[SCAN] cubic BaNbO3, at 2 gigapascals: density of electronic states g(E) within roughly 0.2 eV on either side of the Fermi level = 0.251 states/eV per atom
[r2SCAN+rVV10] (O2)RuF5 in Immm: E_form = -1.4 eV per atom